Computed values

We ran r²SCAN on Al₄Ca₃Si₂ [No. 189] and found that its energy above the convex hull is 22 meV atom⁻¹, its cohesive energy of the solid is 3.72 eV atom⁻¹, its total density of states (TDOS) at EF is 0.40 per eV per atom, its band-structure Sommerfeld coefficient γ_band is 8.37 mJ/(mol K²) and its density is 2.51 g/cm^3.
We ran PBEsol+DMFT on AuRhTa [No. 107] and found that its γ is 4.236 mJ/(mol K²).
When Sn₂PtRhSr [No. 129] is calculated with r²SCAN, the energy above the convex hull is 0.0 meV atom⁻¹, the cohesive energy of the solid is 4.68 eV atom⁻¹, the total density of states (TDOS) at EF is 0.40 per eV per atom, the band-structure Sommerfeld coefficient γ_band is 4.65 mJ/(mol K²), the density is 9.16 g/cm^3 and the formation energy E_f calculated with spin–orbit coupling (SOC) is -0.781 eV atom⁻¹.
When Mg4PtCu2 [R-3m] is calculated with r²SCAN, the energy above the convex hull is 106 meV atom⁻¹, the cohesive energy of the solid is 3.20 eV atom⁻¹, the total density of states (TDOS) at EF is 0.36 per eV per atom, the band-structure Sommerfeld coefficient γ_band is 5.95 mJ/(mol K²), the density is 5.83 g/cm^3 and the formation energy E_f calculated with spin–orbit coupling (SOC) is -0.293 eV atom⁻¹.
When amorphous Hf53Ta25Si22 oxide is calculated with r²SCAN+rVV10 (remark: a learned potential made the glass), the vibrational entropy S_vib at room temperature is 2.30 k_B per atom and the zero point energy EZP is 76.6 meV atom⁻¹.
Experimentally, Rh4La3Ge4 (U3Ni4Si4 type, Immm) has a density of 8.32 g/cm³. When Rh₄La₃Ge₄ [No. 217] is calculated with r²SCAN, the energy above the convex hull is 101 meV atom⁻¹, the cohesive energy of the solid is 5.35 eV atom⁻¹, the total density of states (TDOS) at EF is 0.77 per eV per atom, the band-structure Sommerfeld coefficient γ_band is 19.8 mJ/(mol K²) and the density is 8.20 g/cm^3.
When InPdLi₂ [No. 216] is calculated with PET-OMAD-S (machine-learned potential), the wavenumber of the lowest-lying optical phonon at the Brillouin zone centre (negative if imaginary) is 142.7 cm-1, the average linear CTE at room temperature is 18.88 ppm/°C, the Grüneisen parameter at room temperature is 1.553, the Cp (300 K) is 92.28 J/(mol K) and the entropy at 298.15 K is 125.48 J/(mol K).
When Sr₂NaTeO₆ [No. 14] is calculated with r²SCAN, the energy above the convex hull is 55 meV atom⁻¹, the cohesive energy of the solid is 4.52 eV atom⁻¹, the total density of states (TDOS) at EF is 0.36 per eV per atom, the band-structure Sommerfeld coefficient γ_band is 8.4 mJ/(mol K²), the density is 5.01 g/cm^3 and the formation energy E_f calculated with spin–orbit coupling (SOC) is -2.110 eV atom⁻¹.
When CH₃NH₃F [No. 160] is calculated with r²SCAN+rVV10, the vibrational contribution to the entropy at 50 K is 10.8 J/(mol K), the vibrational contribution to the entropy at 100 K is 34.2 J/(mol K), the vibrational contribution to the entropy at 200 K is 72.9 J/(mol K), the vibrational contribution to the entropy at 298 K is 101.7 J/(mol K), the vibrational contribution to the entropy at 600 K is 171.0 J/(mol K) and the vibrational contribution to the entropy at 1000 K is 243.0 J/(mol K).
Experiment gives Nb0.6Mo0.4 (alloy, bcc, Im-3m) a Sommerfeld coefficient of 2.87 mJ/(mol K²). When Mo₂Nb₃ [No. 139] is calculated with PBEsol+DMFT, the γ is 8.230 mJ/(mol K²).
When Mg6RhBi2 [Immm] is calculated with r²SCAN+rVV10, the energy above the convex hull is 61 meV atom⁻¹, the cohesive energy of the solid is 2.68 eV atom⁻¹, the total density of states (TDOS) at EF is 0.28 per eV per atom, the band-structure Sommerfeld coefficient γ_band is 5.85 mJ/(mol K²), the density is 4.92 g/cm^3 and the formation energy E_f calculated with spin–orbit coupling (SOC) is -0.244 eV atom⁻¹.
When GaMnY₂C [No. 123] is calculated with r²SCAN, the cohesive energy of the solid is 4.91 eV atom⁻¹, the total density of states (TDOS) at EF is 0.39 per eV per atom, the band-structure Sommerfeld coefficient γ_band is 4.60 mJ/(mol K²) and the density is 5.46 g/cm^3.